Calculated properties

r²SCAN gives La3Ru2Ga4 (C2/m) a hull distance of 71 meV/atom, an atomization energy per atom of 4.57 eV per atom, a DOS at E_F of 0.44 per eV per atom, a γ_band of 9.45 mJ/(mol K²) and a theoretical density of 7.44 g/cm^3.
r²SCAN predicts that LaMgCo2 (Amm2) has a hull distance of 174 meV/atom, an atomization energy per atom of 3.67 eV per atom, a DOS at E_F of 0.32 per eV per atom, a γ_band of 3.04 mJ/(mol K²) and a theoretical density of 5.80 g/cm^3.
r²SCAN predicts that Mg2Pd5Pt4 (P-1) has a hull distance of 33 meV/atom, an atomization energy per atom of 4.64 eV per atom, a DOS at E_F of 0.97 per eV per atom, a γ_band of 25.2 mJ/(mol K²), a theoretical density of 13.51 g/cm^3 and a formation energy E_f calculated with spin–orbit coupling (SOC) of -0.393 eV per atom.
r²SCAN gives PdCu2Zn5 (I4/mmm) a hull distance of 15 meV/atom, an atomization energy per atom of 2.64 eV per atom, a DOS at E_F of 0.26 per eV per atom, a γ_band of 4.96 mJ/(mol K²) and a theoretical density of 8.84 g/cm^3.
r²SCAN gives La8Co3Ni2 (C2/m) a hull distance of 121 meV/atom, an atomization energy per atom of 4.24 eV per atom, a DOS at E_F of 0.82 per eV per atom, a γ_band of 25.1 mJ/(mol K²) and a theoretical density of 6.28 g/cm^3.
r²SCAN predicts that La2PtCu2 (C2/m) has a hull distance of 53 meV/atom, an atomization energy per atom of 4.84 eV per atom, a DOS at E_F of 0.58 per eV per atom, a γ_band of 6.90 mJ/(mol K²), a theoretical density of 8.58 g/cm^3 and a formation energy E_f calculated with spin–orbit coupling (SOC) of -0.563 eV per atom.
r²SCAN predicts that HoCuP2 (P4/nmm) has a hull distance of 22 meV/atom, a DOS at E_F of 0.21 per eV per atom, a γ_band of 1.96 mJ/(mol K²) and a theoretical density of 7.28 g/cm^3.
r2SCAN+rVV10 predicts that Ba2Cu (I4/mmm) has a hull distance of 54 meV/atom, an atomization energy per atom of 2.82 eV per atom, a DOS at E_F of 0.73 per eV per atom, a γ_band of 5.16 mJ/(mol K²) and a theoretical density of 4.80 g/cm^3.
r²SCAN gives Pd4Cu2Ag (R-3m) a hull distance of 39 meV/atom, an atomization energy per atom of 3.92 eV per atom, a DOS at E_F of 0.73 per eV per atom, a γ_band of 11.97 mJ/(mol K²) and a theoretical density of 10.9 g/cm^3.
r²SCAN predicts that ZrTa5Nb6 (Immm) has a hull distance of 43 meV/atom, an atomization energy per atom of 6.97 eV per atom, a DOS at E_F of 1.44 per eV per atom, a γ_band of 40.8 mJ/(mol K²), a theoretical density of 11.69 g/cm^3 and a formation energy E_f calculated with spin–orbit coupling (SOC) of 0.034 eV per atom.
r²SCAN predicts that B1 YbAs has a hull distance of 0.0 meV/atom, an atomization energy per atom of 3.85 eV per atom, a DOS at E_F of 2.26 per eV per atom, a γ_band of 10.68 mJ/(mol K²), a theoretical density of 8.54 g/cm^3 and a formation energy E_f calculated with spin–orbit coupling (SOC) of -1.459 eV per atom. In the lab, it shows a Sommerfeld coefficient of 270 mJ/(mol K²) (zero field, antiferromagnetic state, below 1 K, specific heat), a density of 8520 kg/m³ (NaCl structure, single crystal, X-ray lattice constants) and a formation enthalpy of -61.8 kcal/mol (NaCl structure).
r²SCAN gives Ni15PtZn4 (P4/mmm) a hull distance of 41 meV/atom, an atomization energy per atom of 4.17 eV per atom, a DOS at E_F of 0.78 per eV per atom, a γ_band of 36.6 mJ/(mol K²), a theoretical density of 9.93 g/cm^3 and a formation energy E_f calculated with spin–orbit coupling (SOC) of -0.101 eV per atom.
r²SCAN predicts that Fe2IrSi (Immm) has a hull distance of 94 meV/atom, an atomization energy per atom of 5.59 eV per atom, a DOS at E_F of 0.41 per eV per atom, a γ_band of 3.88 mJ/(mol K²), a theoretical density of 11.16 g/cm^3 and a formation energy E_f calculated with spin–orbit coupling (SOC) of -0.296 eV per atom.
r²SCAN predicts that Ti8MnGa2 (Immm) has a hull distance of 38 meV/atom, an atomization energy per atom of 4.45 eV per atom, a DOS at E_F of 0.59 per eV per atom, a γ_band of 15.3 mJ/(mol K²) and a theoretical density of 5.38 g/cm^3.
r²SCAN gives Sr2Pd3In2 (C2/m) a hull distance of 109 meV/atom, an atomization energy per atom of 3.56 eV per atom, a DOS at E_F of 0.54 per eV per atom, a γ_band of 8.89 mJ/(mol K²) and a theoretical density of 7.20 g/cm^3.
r²SCAN gives MgPdIn (Pnma) a hull distance of 14 meV/atom, an atomization energy per atom of 3.27 eV per atom, a DOS at E_F of 0.33 per eV per atom, a γ_band of 2.34 mJ/(mol K²) and a theoretical density of 7.31 g/cm^3.
r²SCAN predicts that Mg5In5Ga2 (C2/m) has a hull distance of 62 meV/atom, an atomization energy per atom of 2.26 eV per atom, a DOS at E_F of 0.38 per eV per atom, a γ_band of 10.7 mJ/(mol K²) and a theoretical density of 5.24 g/cm^3.
r²SCAN predicts that B33 ZrNi (Cmcm) has a hull distance of 0.0 meV/atom, an atomization energy per atom of 5.63 eV per atom, a DOS at E_F of 0.49 per eV per atom, a γ_band of 2.30 mJ/(mol K²) and a theoretical density of 7.52 g/cm^3. As measured, it has a cohesive energy of 5.88 eV per atom (B33 (CrB type)) and a Sommerfeld coefficient of 4 mJ/(mol K²) (CrB type).
r²SCAN predicts that YNi2RhGa4 (R-3m) has a hull distance of 91 meV/atom, an atomization energy per atom of 4.34 eV per atom, a DOS at E_F of 0.41 per eV per atom, a γ_band of 7.84 mJ/(mol K²) and a theoretical density of 7.80 g/cm^3.
r²SCAN predicts that Sc6Rh5Ge (Immm) has a hull distance of 71 meV/atom, an atomization energy per atom of 5.58 eV per atom, a DOS at E_F of 0.37 per eV per atom, a γ_band of 10.6 mJ/(mol K²) and a theoretical density of 7.00 g/cm^3.
r²SCAN gives Sc2Mn4Co3C3 (C2/c) a hull distance of 124 meV/atom, an atomization energy per atom of 5.06 eV per atom, a DOS at E_F of 0.29 per eV per atom, a γ_band of 8.0 mJ/(mol K²) and a theoretical density of 6.29 g/cm^3.
r²SCAN gives Ni4Rh3 (C2/m) a hull distance of 18 meV/atom, an atomization energy per atom of 4.97 eV per atom, a DOS at E_F of 0.95 per eV per atom, a γ_band of 15.75 mJ/(mol K²) and a theoretical density of 10.58 g/cm^3.
r²SCAN predicts that SrPd2Ge2 (P4/nmm) has a hull distance of 21 meV/atom, an atomization energy per atom of 4.26 eV per atom, a DOS at E_F of 0.46 per eV per atom, a γ_band of 5.35 mJ/(mol K²) and a theoretical density of 7.47 g/cm^3.
r²SCAN predicts that ZrNi5Si (P4/mmm) has a hull distance of 112 meV/atom, an atomization energy per atom of 5.20 eV per atom, a DOS at E_F of 0.28 per eV per atom, a γ_band of 4.55 mJ/(mol K²) and a theoretical density of 7.80 g/cm^3.